{"formula": "IrSi2", "sg": "Cmce", "xc": "r2SCAN", "volume of the conventional unit cell [Å³]": 352.6, "number of atoms in the cell": 24}
{"formula": "SnAl6Ba2Te12", "sg": "C2", "xc": "r2SCAN", "unit-cell volume [Å³]": 2945, "number of formula units Z": 4, "volume per atom [Å³]": 35.06}
{"formula": "GaCo6B2", "sg": "Immm", "xc": "r2SCAN", "cell volume V (Z = 4) [Å³]": 346.3, "volume per atom [Å³]": 9.620}
{"formula": "TaAs (tantalum monoarsenide)", "sg": "Cmcm", "xc": "PBEsol", "unit-cell volume (24 atoms) [Å³]": 399.7, "volume per atom [Å³]": 16.65}
{"formula": "cubic perovskite potassium trifluoromagnesate", "xc": "r2SCAN", "volume of the unit cell (Z = 1) [Å³]": 63.10}
{"formula": "In5P4Sb", "sg": "Cm", "xc": "MACE-MPA-0 (machine-learned potential)", "cell volume V [Å³]": 564.3, "number of formula units Z": 2, "volume per atom [Å³]": 28.21}
{"formula": "IrV2Ti", "sg": "F-43m", "xc": "vdW-DF-cx", "volume of the conventional unit cell [Å³]": 219.3, "number of atoms in the cell": 16}
{"formula": "ZnPt4La", "sg": "P-6m2", "xc": "PBEsol", "volume of the conventional unit cell (Z = 1) [Å³]": 108.5}
{"formula": "hexagonal tantalum heminitride", "sg": "P-31m", "xc": "PET-OMat-S (machine-learned potential)", "cell volume V [Å³]": 121.4, "number of formula units Z": 3, "volume per atom [Å³]": 13.48}
{"formula": "Zr3Sc3Ru2Au4", "sg": "I4/mmm", "xc": "PBEsol", "unit-cell volume [Å³]": 437.1, "number of formula units Z": 2, "volume per atom [Å³]": 18.21}
{"formula": "Mn2Cr", "sg": "Fmmm", "xc": "PBEsol", "unit cell volume [Å³]": 128.6, "number of formula units Z": 4}
{"formula": "SiGe", "sg": "P3m1", "xc": "PBEsol", "unit-cell volume [Å³]": 212.4, "number of formula units Z": 5}